Computed values

With r2SCAN+D3(BJ), we obtain for ordered Hf0.75Zr0.25S2 [Pm] a mean bond length at the Hf site for 6-fold coordination of 2.542 Å and a mean bond length at the Zr site for 6-fold coordination of 2.559 Å.